{"formula": "Sc6Mn2In", "sg": "Immm, No. 71", "xc": "DFT (r2SCAN)", "ΔE_hull [meV/atom]": 62, "cohesive energy per atom [eV per atom]": 3.82, "electronic density of states at the Fermi level N(EF) [per eV per atom]": 0.87, "Sommerfeld constant without mass enhancement [mJ/(mol K²)]": 18.45, "calculated density [g/cm³]": 4.17}
{"formula": "Hf2Co6B", "case": "(111) slab, thickness t ≈ 9 Å (ordered-cell indices), Fe substitution at the outermost Co sites", "xc": "PBEsol+DMFT", "Sommerfeld coefficient γ [mJ/(mol K²)]": 128.61}
{"formula": "CoPt2Al4 (0001)", "sg": "R-3m, No. 166", "case": "13.5-Å-thick slab", "xc": "PBEsol+DMFT", "Sommerfeld coefficient γ [mJ/(mol K²)]": 2.751}
{"formula": "MnTi(BO3)2", "sg": "R-3", "xc": "r2SCAN+U", "molar heat capacity at constant volume at 50 K [J/(mol K)]": 13, "molar heat capacity at constant volume at 100 K [J/(mol K)]": 52, "molar heat capacity at constant volume at 200 K [J/(mol K)]": 117, "molar heat capacity at constant volume at 298 K [J/(mol K)]": 156, "molar heat capacity at constant volume at 600 K [J/(mol K)]": 212, "molar heat capacity at constant volume at 1000 K [J/(mol K)]": 233}